Task: estimate the r2SCAN+rVV10, without spin-orbit coupling, averaged at 300 K, over all directions result for ordered In0.75Al0.25As [P-43m, no. 215].
Answer: mean hole effective mass m_h* 0.51 m₀

Task: estimate the r2SCAN+rVV10, without spin-orbit coupling, averaged at 300 K, over all directions result for MgZnS2 [I-42d].
Answer: mean hole effective mass m_h* 1.12 m₀

Task: estimate the r2SCAN+rVV10, without spin-orbit coupling, averaged at 300 K, over all directions result for MgZn2S3 [Cmc21, no. 36].
Answer: mean hole effective mass m_h* 1.41 m₀

Q: What does r2SCAN+rVV10, averaged at 300 K give for Ca3PbS4 [I4/mmm, no. 139]?
A: The mean hole effective mass m_h* is 0.22 m₀.

Task: estimate the r2SCAN+rVV10, averaged at 300 K result for ordered CdTe0.5S0.5 [P-4m2, no. 115].
Answer: mean hole effective mass m_h* 0.56 m₀